Task: estimate the PBEsol result for Zr2Co2NiPd (C2/m, no. 12).
Answer: calculated band gap 0.00 eV

Task: estimate the r2SCAN+rVV10 result for MgSb2Se4 (Cmc21, no. 36).
Answer: DOS effective mass md* of the conduction band 1.1 m0, conduction-band effective DOS at 300 K 3e+19 cm⁻³, energy separation between the two lowest conduction bands 0.00 eV, mh* 1.0 m0, density of states effective mass of holes 1.4 m0 and Nv at 300 K 4.4e+19 cm⁻³

Q: What does PBEsol give for Ni(Te) in tellurium(IV) oxide (TeO2) (P212121, no. 19) (12.5% Ni-doped)?
A: The calculated occupied-unoccupied gap is 0.458 eV.

Task: estimate the HSE06 result for the (111) surface of La3Os2O10 (C2/m, no. 12) (terminated by half a plane of O over O, La, OsO, O and O, from the bulk band edges).
Answer: surface ionization potential (IP) 5.84 eV

Task: estimate the r²SCAN result for a configurationally random alloy of PtxAg1−xS (x = 0.733) (P42/mmc, no. 131).
Answer: alloy formation energy relative to the end members 12.5 meV/atom, mixing enthalpy interaction parameter 0.128 eV per shared site, net spin moment ms 0.01 μB per atom, ρ 8.60 g/cm³ and excess volume relative to Vegard's law 0.3 %

Task: estimate the r²SCAN result for Mg2RuGa3 (P63/mmc).
Answer: heat of formation -0.29 eV atom⁻¹

Task: estimate the r2SCAN+rVV10 result for Pb3HgTe4 (R3m, no. 160).
Answer: electron effective mass 0.12 m0

Q: What does PBEsol give for SrCaMgGa (F-43m)?
A: The bulk modulus K is 30 GPa.

Q: What does r²SCAN give for Mn3Rh3Se8 (R-3m, no. 166)?
A: The D(EF) is 0.22 per eV per atom.

Task: estimate the r²SCAN result for neodymium triformate (Nd(HCO2)3) (R3m, no. 160).
Answer: phonon free energy Fph(50 K) 154 meV/atom, phonon free energy Fph(100 K) 153 meV/atom, phonon free energy Fph(200 K) 145 meV/atom, phonon free energy Fph(298 K) 131 meV/atom, phonon free energy Fph(600 K) 63 meV/atom and phonon free energy Fph(1000 K) -70 meV/atom

Q: What does r2SCAN+U give for AgMnO3 (Cmmm, no. 65)?
A: The imaginary part of the interband dielectric function at 0.5 eV is 4.2, the imaginary part of the interband dielectric function at 0.75 eV is 4.5, the imaginary part of the interband dielectric function at 1 eV is 4.8, the imaginary part of the interband dielectric function at 1.25 eV is 4.0, the imaginary part of the interband dielectric function at 1.5 eV is 8.7 and the imaginary part of the interband dielectric function at 2 eV is 8.6.

Task: estimate the r2SCAN+rVV10 result for Cs2Pu3Se6 (C2/m, no. 12).
Answer: occupation n_5p per Cs atom 6.0, occupied Cs 5p band centre relative to EF -8.94 eV, occupation n_6d per Pu atom 2.1, occupation n_5f per Pu atom 5.2, occupied Pu 5f band centre relative to EF -1.24 eV and occupation n_4p per Se atom 4.6

Task: estimate the DSH result for Cs2InH5 (P4/mmm, no. 123) (under uniaxial strain of +2% in the [110] direction, other dimensions fixed).
Answer: calculated band gap 3.75 eV

Q: What does r2SCAN+U give for Mn4O3F5 (Imm2, no. 44)?
A: The magnetization M is 0.00 μB per atom.

Q: What does PBEsol give for TiAuAg2 (I4/mmm, no. 139)?
A: The D(E) averaged from about 0.2 eV below to about 0.2 eV above EF is 0.828 states/eV per atom, the mean carrier speed at the Fermi energy is 2.678 10⁵ m/s, the electron spin polarization in an energy window around EF is 5.13 %, the shear modulus (VRH average) is 45.87 GPa, the modulus of elasticity (Hill average) is 124.4 GPa and the elastic constant C11 is 180.2 GPa.

Q: What does r2SCAN+SOC give for Sb16Se21S3 (P-1, no. 2) (remark: The undoped crystal's own electrons and holes change the coefficient by 10 μV/K or more up to 10¹⁸ per cm³ at 900 K, and the second set's often at heavier doping and lower temperature too. Those values hang on the gap, and on giving electrons and holes the same relaxation time. r2SCAN usually makes a gap too narrow)?
A: The Seebeck coefficient along the most conductive principal axis at 600 K without doping is -790 μV K⁻¹, the Seebeck coefficient along the most conductive principal axis at 900 K without doping is -561 μV K⁻¹, the undoped Seebeck coefficient along the second-best conducting direction at 600 K is 66 μV K⁻¹, the undoped Seebeck coefficient along the second-best conducting direction at 900 K is -10 μV K⁻¹, the intrinsic Seebeck coefficient along the least conductive principal axis at 600 K is -80 μV K⁻¹ and the intrinsic Seebeck coefficient along the least conductive principal axis at 900 K is -182 μV K⁻¹.